At the PET-OMAD-S (machine-learned potential) level, CsRb₅Au₂Br₄ (space group C2/m) shows a unit cell volume of 991.3 Å³, a number of formula units Z of 2 and a volume per atom of 41.30 Å³.
According to DFT-PBE, TlBPAs (space group R3m) has a volume of the conventional unit cell (hexagonal axes) of 253.8 Å³, a number of atoms in the cell of 12 and a volume per atom of 21.15 Å³.
At the DFT-r2SCAN level, FeNiRhZn (space group F4̄3m) shows a unit cell volume of 200.3 Å³, a number of atoms in the cell of 16 and a volume per atom of 12.52 Å³.
According to DFT-PBEsol, AgIn₅ (space group I4/mcm) has a unit cell volume of 581.2 Å³ and a number of atoms in the cell of 24.
According to DFT-r2SCAN, AcTcPO (space group P4/nmm) has a unit cell volume of 152.5 Å³ and a number of formula units Z of 2.
According to DFT-HSE06, RbAu2Sb (space group P6222) has a conventional cell volume of 554.4 Å³ and a number of formula units Z of 3.
At the MACE-MPA-0 (machine-learned potential) level, K₂BaTa₂O₇ (space group I4/mmm) shows a cell volume of 367.7 Å³ and a number of atoms in the cell of 24.
According to DFT-r2SCAN, Th₆SiP₇ (space group R3) has a cell volume (hexagonal axes, 42 atoms) of 984.1 Å³.
At the r2SCAN+D3(BJ)-ATM level, YScIn₂N₄ (space group P4mm) shows a volume of the unit cell (Z = 1) of 102.3 Å³.
According to optB88-vdW, VWGe₄ (space group C2/m) has a cell volume V (Z = 2) of 186.1 Å³.
At the DFT (LDA) level, MgCd₂STe₂ (space group Cm) shows a unit cell volume (Z = 2) of 348.5 Å³ and a volume per atom of 29.05 Å³.
According to DFT-r2SCAN, HfZr₃O (space group R3) has a unit-cell volume (hexagonal axes) of 850.5 Å³, a number of formula units Z of 9 and a volume per atom of 18.90 Å³.
At the DFT-r2SCAN level, Ca₂VO₄ (space group Fd3̄m) shows a unit cell volume of 737.5 Å³ and a number of formula units Z of 8.
According to PET-MAD-S 1.6 (machine-learned potential), TlInS₂-II has a unit cell volume (hexagonal axes) of 291.3 Å³ and a number of formula units Z of 3.
According to GAM, Hf5ZrGa3N3 (space group Cm) has a conventional cell volume of 378.1 Å³ and a number of atoms in the cell of 24.
At the AM05 level, Ni₃CuIn₂ (space group P6̄m2) shows a volume of the conventional unit cell of 82.13 Å³, a number of atoms in the cell of 6 and a volume per atom of 13.69 Å³.
According to PET-OMAD-S (machine-learned potential), CdZn₃S₂Te₂ (space group Cmm2) has a unit cell volume of 396.0 Å³ and a number of formula units Z of 2.
According to r2SCAN+D3(BJ), HfV₃S₃Se₅ (space group Pm) has a volume of the conventional unit cell of 245.6 Å³, a number of formula units Z of 1 and a volume per atom of 20.47 Å³.
According to DFT-r2SCAN, Sc5Mg2Cu2In (space group P4/mbm) has a unit cell volume of 435.2 Å³ and a number of formula units Z of 2.
At the SevenNet-0 (machine-learned potential) level, PdNiGe (space group P4/nmm) shows a volume of the unit cell of 83.29 Å³, a number of atoms in the cell of 6 and a volume per atom of 13.88 Å³.
At the DFT-r2SCAN level, K₂CdSnS₄ (space group I4̄) shows a volume of the unit cell (16 atoms) of 461.6 Å³.
At the SevenNet-0 (machine-learned potential) level, NiAs-type NbS shows a conventional cell volume (4 atoms) of 63.45 Å³.
At the DFT-r2SCAN level, Ni2GaAl2 (space group I4mm) shows a cell volume (Z = 2) of 124.9 Å³ and a volume per atom of 12.49 Å³.
According to r2SCAN+U, CoO2 (space group Fd-3m) has a unit cell volume of 492.0 Å³ and a number of formula units Z of 16.
At the SevenNet-l3i5 (machine-learned potential) level, Cu2CdSiSeTe3 (space group Cm) shows a volume of the conventional unit cell (16 atoms) of 435.0 Å³.
At the DFT-r2SCAN level, LiZnGa (space group P6̄m2) shows a cell volume (3 atoms) of 46.68 Å³ and a volume per atom of 15.56 Å³.
According to DFT-r2SCAN, ZnZrNb₂O₈ (space group P2) has a unit-cell volume of 139.9 Å³ and a number of formula units Z of 1.
At the DFT-PBEsol level, VGeAs (space group I4mm) shows a volume of the unit cell of 86.41 Å³ and a number of formula units Z of 2.
According to MACE-MPA-0 (machine-learned potential), Mn₃AsC (space group Pm3̄m) (remark: not the ground state) has a conventional cell volume of 60.40 Å³, a number of atoms in the cell of 5 and a volume per atom of 12.08 Å³.
At the r2SCAN+U level, CoF₄ (space group R3̄) shows a conventional cell volume (hexagonal axes, Z = 9) of 585.5 Å³.
According to DFT-r2SCAN, Ta₂CoB₂ (space group Immm) has a cell volume V of 109.4 Å³, a number of formula units Z of 2 and a volume per atom of 10.94 Å³.
At the DFT (LDA) level, rutile MgF₂ (space group P4₂/mnm) shows a volume of the unit cell (Z = 2) of 64.27 Å³.